Simulation summary

1. magnesium rhodium silver antimonide Mg2RhAgSb2 (space group P-42m): r2SCAN+rVV10 volume 20.6 Å^3/atom
2. Y5SiTe5 (space group C2/m): r2SCAN+rVV10 Y–Si nearest-neighbor distance 2.86 angstrom, Y–Te nearest-neighbor distance 3.01 angstrom
3. PbTaNO2 (space group Imma): SevenNet-0 (machine-learned potential) VRH shear modulus G 86.37 GPa, isotropic Young's modulus in the Voigt–Reuss–Hill (VRH) scheme 224.2 GPa, ν_VRH 0.298, polycrystalline longitudinal sound velocity 5.336 km s⁻¹, speed of sound (shear waves, polycrystal) 2.864 km s⁻¹, Debye temperature ΘD from the average sound velocity 398.0 K
4. thallium lead titanium bromide TlPbTiBr6 (space group P1): r2SCAN+U+rVV10 EFG tensor eigenvalue Vzz for Tl 6.15 ×10²¹ V/m², asymmetry parameter η of the Tl EFG tensor 0.24, EFG tensor eigenvalue Vzz for Pb -6.27 ×10²¹ V/m², asymmetry parameter η of the Pb EFG tensor 0.24, EFG tensor eigenvalue Vzz for Ti 7.06 ×10²¹ V/m², asymmetry parameter η of the Ti EFG tensor 0.25
5. NiAu2Tl3Bi3 (space group P-62m): r2SCAN compression modulus 48 GPa
6. LaPS4 (space group I41/acd), Cl on S's site, site 32g at 0.1 0.11 0.0, in the growth that favours it most: r2SCAN+rVV10 with HSE06 band edges midgap formation energy 1.21 eV
7. cesium potassium neptunium oxide CsK2NpO4 (space group C2/m): r2SCAN+U 5p-projected electron count per Cs site in the occupied bands 5.9, occupied Cs 5p band center relative to the valence band maximum -8.88 eV, 3p-projected electron count per K site in the occupied bands 5.9, occupied K 3p band center relative to the valence band maximum -13.92 eV, 6d-projected electron count per Np site in the occupied bands 1.6, occupied Np 6d band center relative to the valence band maximum -3.52 eV
8. lead chromium oxide PbCrO4 (space group I4_1/amd): r2SCAN magnetic moment 0.00 Bohr magnetons per atom
9. Sc3AgIn2 intermetallic (space group P4/mmm): r2SCAN shear modulus G 34.0 GPa, modulus of elasticity 89.0 GPa, Poisson's ratio (μ) 0.31, ρ 6.06 g/cm^3, bulk modulus under hydrostatic loading 76.8 GPa, A^U 2.4
10. cubic CaSiO3 perovskite (space group Pm-3m), -1% uniaxial strain along [001]: WC theoretical bandgap energy 3.99 eV
11. HoZrSb (space group I4/mmm): r2SCAN+rVV10 bulk modulus under hydrostatic loading 85.5 GPa
12. TiAuAl2 intermetallic (space group P4/mmm): HSE06 density of states N(E) averaged over approximately EF ± 0.2 eV 0.358 states/eV per atom, mean Fermi speed 6.373 10⁵ m/s, VRH shear modulus G 73.15 GPa, isotropic Young's modulus in the Voigt–Reuss–Hill (VRH) scheme 186.1 GPa, second-order elastic constant C11 226.8 GPa, second-order elastic constant C12 102.7 GPa
13. As2Ir2O7 (space group Fd-3m): PBEsol (remark: doubtful: two programs disagree under PBEsol) refractive index n (λ = 589 nm) 2.114, imaginary refractive index (193 nm) 1.929
14. copper palladium selenide CuPd4Se8 (space group R-3m): r2SCAN 450 nm reflectance 52 %, 550 nm reflectance 57 %, 633 nm reflectance 57 %, 650 nm reflectance 57 %
15. ScOCl (space group Pmmn), substitutional fluorine impurity at the oxygen site (FO): r2SCAN+rVV10 with HSE06 band edges (remark: further charges may be stable) zero-phonon energy for hole capture at a centre of charge 0 4.78 eV, Franck-Condon shift dFC for capture of a hole by a center of charge 0 0.82 eV, ⟨ħω⟩ (h⁺ capture, initial q = 0) 58 meV, HR factor S, lower limit (h⁺ capture, charge state 0) 14.2, classical barrier ΔEb for non-radiative hole capture in the 0 charge state 4.80 eV, PL peak position for radiative hole capture by the 0 charge state 3.96 eV
16. Tc4GeSi(102) (space group P4/mmm): PBEsol surface formation energy 2.42 J m⁻²
17. strontium calcium tin telluride SrCa2SnTe4 (space group P2/m), (10-1) slab, CaSnTe2-terminated, with SrCaTe2 beneath and, on the other side, SrCaTe2-terminated, with CaSnTe2 beneath: r2SCAN+rVV10 avg. surface energy γs 0.42 J m⁻², E − E_VBM of occupied surface states 0.34 eV, mean surface stress (fxx + fyy)/2 (tension positive) 0.6 N/m
18. Fe4CoNi intermetallic (space group C2/m): r2SCAN C46 6.0 GPa
19. In2Sb2SeSTe4 (space group Cm): LDA theoretical bandgap energy 0.00 eV
20. ReFePd intermetallic (space group P3m1), lattice fixed to that of ReFeNi: HSE06 (remark: doubtful: a control may not isolate what it is meant to, or may not be quite as described) frequency of the lowest Γ-point optical mode (negative values denote imaginary frequencies) 79.22 cm-1
21. Sn2Pb2SeTe3 (space group Cmmm): r2SCAN length of lattice vector a 9.022 angstrom, lattice constant b 12.72 angstrom, cell parameter along the c axis 4.511 angstrom, ρ 7.144 g/cm^3, mean nearest-neighbor separation 3.144 angstrom, distance from tin to the closest atom in its first coordination shell 3.129 angstrom
22. Ti5FeCo4 intermetallic (space group P4/mmm): r2SCAN PDOS(EF) of titanium 3d orbitals per eV per atom of Ti 0.65, PDOS(EF) of iron 3d orbitals per eV per atom of Fe 0.33, PDOS(EF) of cobalt 3d orbitals per eV per atom of Co 0.19
23. AgAu5Zn4 intermetallic (space group P4/mmm): r2SCAN ⟨ε2^inter⟩ (800–2500 nm) 27
24. Ni2ZnIn2 intermetallic (space group P-3m1): r2SCAN ⟨ε2^inter⟩ (800–2500 nm) 16
25. barium platinum germanide Ba2PtGe3 (space group Fmmm): r2SCAN 5p-projected electron count per Ba site in the occupied bands 6.0, EF-referenced center of mass of the occupied Ba 5p partial DOS -13.55 eV, 5d-projected electron count per Pt site in the occupied bands 9.2, EF-referenced center of mass of the occupied Pt 5d partial DOS -3.09 eV, 4s-projected electron count per Ge site in the occupied bands 1.5, EF-referenced center of mass of the occupied Ge 4s partial DOS -8.40 eV
26. Sr3(BO3)P (space group P63/mmc): r2SCAN ρ 3.83 g/cm^3, decomposition energy (negative if stable) -44 meV/atom, cohesive energy 5.51 eV per atom
27. europium silicide EuSi2 (space group I4_1/amd), (001) slab, terminated by a half layer of Eu, with Si beneath: r2SCAN direction-averaged surface stress (tensile positive) 2.8 N/m
28. lanthanum cobalt gold carbide La2CoAuC (space group P4/mmm): r2SCAN real relative permittivity (n² − k²) at 633 nm -3.1, imaginary part of the dielectric function at 633 nm 17
29. nickel platinum silicide Ni7PtSi8 (space group P-1), (02-1) slab, ISPIN = 1: r2SCAN surface formation energy 1.86 J m⁻²
30. YAu2ZnGa2 intermetallic (space group P-3m1): r2SCAN real relative permittivity (n² − k²) at 633 nm -6.5, imaginary part of the dielectric function at 633 nm 14
31. LaPt4Al3 intermetallic (space group R-3m), +2.25% equibiaxial strain in (11-20), other strain components zero: PET-OMat-S (machine-learned potential) frequency of the lowest Γ-point optical mode (negative values denote imaginary frequencies) 55.34 cm-1
32. cadmium sulfide CdS (space group P6_3mc), substitutional indium impurity at the cadmium site (InCd), 2b site at fractional coordinates 1/3, 2/3, 0.17, optimal growth conditions for forming this defect: r2SCAN+rVV10 with HSE06 band edges midgap formation energy -0.58 eV